Q: What does DFT (r2SCAN) give for Ga$_2$BaSiS$_6$ (P1, no. 1)?
A: The powder d is 10.6 pm/V, the largest d with pump and harmonic polarised alike is 15.8 pm/V and the Miller ratio is 0.155 pm/V.

Q: What does DFT (r2SCAN) give for AlInCu$_2$Se$_2$S$_2$ (C2, no. 5)?
A: The powder d is 22.4 pm/V, the largest d with pump and harmonic polarised alike is 39.6 pm/V and the Miller ratio is 0.076 pm/V.

Task: estimate the DFT (r2SCAN) result for α-BiSeO$_3$Cl.
Answer: powder d 1.57 pm/V, largest d with pump and harmonic polarised alike 2.15 pm/V and Miller ratio 0.054 pm/V

Task: estimate the DFT (r2SCAN) result for BeMgO$_2$ (Pna2$_1$, no. 33).
Answer: powder d 0.45 pm/V, largest d with pump and harmonic polarised alike 0.98 pm/V and Miller ratio 0.068 pm/V

Q: What does r2SCAN+rVV10 give for K2AgSb (Cmcm)?
A: The powder d is 0.00 pm/V and the largest d with pump and harmonic polarised alike is 0.00 pm/V.

Task: estimate the DFT (r2SCAN) result for NbCa$_2$O$_3$N (Cmc2$_1$, no. 36).
Answer: powder d 9.76 pm/V, largest d with pump and harmonic polarised alike 21.4 pm/V and Miller ratio 0.236 pm/V

Q: What does DFT (r2SCAN) give for WMgCa$_2$N$_4$ (Pmn2$_1$, no. 31)?
A: The powder d is 2.39 pm/V, the largest d with pump and harmonic polarised alike is 2.95 pm/V and the Miller ratio is 0.048 pm/V.

Q: What does DFT (r2SCAN) give for HfTaP$_3$O$_{12}$ (R3c, no. 161)?
A: The powder d is 0.79 pm/V, the largest d with pump and harmonic polarised alike is 1.32 pm/V and the Miller ratio is 0.111 pm/V.

Q: What does DFT (r2SCAN) give for trilithium tantalate (Li$_3$TaO$_4$) (Pmn2$_1$, no. 31)?
A: The powder d is 0.80 pm/V, the largest d with pump and harmonic polarised alike is 0.92 pm/V and the Miller ratio is 0.103 pm/V.

Q: What does DFT (r2SCAN) give for Ag$_3$Ge$_5$P$_6$ (I-43m, no. 217)?
A: The powder d is 13.5 pm/V, the largest d with pump and harmonic polarised alike is 18.5 pm/V, the refractive index is 3.966 and the Miller ratio is 0.004 pm/V.

Q: What does DFT (r2SCAN) give for GePN3 (P21)?
A: The powder d is 4.17 pm/V, the largest d with pump and harmonic polarised alike is 6.41 pm/V and the Miller ratio is 0.110 pm/V.

Q: What does DFT (r2SCAN) give for BaZnBO$_3$F (P-6, no. 174)?
A: The powder d is 1.38 pm/V, the largest d with pump and harmonic polarised alike is 2.00 pm/V and the Miller ratio is 0.201 pm/V.

Task: estimate the DFT (r2SCAN) result for BeCN$_2$ (Cm, no. 8).
Answer: powder d 11.1 pm/V, largest d with pump and harmonic polarised alike 18.6 pm/V and Miller ratio 0.379 pm/V

Task: estimate the DFT (r2SCAN) result for Zn$_3$CdSe$_4$ (P-4m2, no. 115).
Answer: powder d 20.6 pm/V, largest d with pump and harmonic polarised alike 28.2 pm/V and Miller ratio 0.127 pm/V

Task: estimate the DFT (r2SCAN) result for ZnTa2O6 (Imm2).
Answer: powder d 5.62 pm/V, largest d with pump and harmonic polarised alike 13.5 pm/V and Miller ratio 0.081 pm/V

Task: estimate the DFT (r2SCAN) result for BeCd$_3$Te$_4$ (I-42m, no. 121).
Answer: powder d 38.5 pm/V, largest d with pump and harmonic polarised alike 52.6 pm/V and Miller ratio 0.144 pm/V

Q: What does DFT (r2SCAN) give for Sn$_2$Be$_2$As$_3$P (C2, no. 5)?
A: The powder d is 35.2 pm/V, the largest d with pump and harmonic polarised alike is 53.1 pm/V and the Miller ratio is 0.035 pm/V.

Task: estimate the DFT (r2SCAN) result for SnBeN$_2$ (Pna2$_1$, no. 33).
Answer: powder d 2.02 pm/V, largest d with pump and harmonic polarised alike 3.36 pm/V and Miller ratio 0.016 pm/V

Task: estimate the DFT (r2SCAN) result for ordered inverse spinel dizinc titanate.
Answer: powder d 0.00 pm/V and largest d with pump and harmonic polarised alike 0.00 pm/V

Q: What does DFT (r2SCAN) give for Ti$_2$Mg$_3$O$_7$ (Cmc2$_1$, no. 36)?
A: The powder d is 5.99 pm/V, the largest d with pump and harmonic polarised alike is 12.1 pm/V and the Miller ratio is 0.120 pm/V.

Task: estimate the DFT (r2SCAN) result for Sr(OH)$_2$·H$_2$O (Pmc2$_1$, no. 26).
Answer: powder d 0.35 pm/V, largest d with pump and harmonic polarised alike 0.50 pm/V and Miller ratio 0.083 pm/V

Q: What does DFT (r2SCAN) give for GaCa$_3$Na$_3$P$_4$ (P6$_3$mc, no. 186)?
A: The powder d is 15.1 pm/V, the largest d with pump and harmonic polarised alike is 24.1 pm/V and the Miller ratio is 0.081 pm/V.

Task: estimate the DFT (r2SCAN) result for Y$_3$Ba$_2$Si$_2$O$_8$F$_5$ (Pba2, no. 32).
Answer: powder d 0.47 pm/V, largest d with pump and harmonic polarised alike 0.88 pm/V and Miller ratio 0.070 pm/V

Task: estimate the DFT (r2SCAN) result for Pt$_2$BaS$_3$ (P4$_1$2$_1$2, no. 92).
Answer: powder d 0.00 pm/V and largest d with pump and harmonic polarised alike 0.00 pm/V